Computed values

[MACE-MPA-0 (machine-learned potential)] LiSbO3 in R-3: volume of the unit cell (hexagonal axes, 30 atoms) = 352.7 Å³
[r²SCANh] AcSBr in P4/nmm: conventional cell volume = 192.1 Å³, number of formula units Z = 2